Computed values

formula; space group; method; ΔHf [eV atom⁻¹]
Ba3MoN3; P63/m; r2SCAN+rVV10; -0.95
Ba3AgCoFeO8; #8; r2SCAN+U; -1.92
SrCoRh2O6; #149; r2SCAN+U; -1.53
RbSbF6; R-3; DFT (PBE); -2.55
CsPt4Si4; #97; r2SCAN meta-GGA; -0.66
AcBiO2Te; #107; r2SCAN+rVV10; -2.14
IrPdB; Fdd2; DFT (PBE); -0.28
HfZrCAs; #156; DFT (PBEsol); -0.87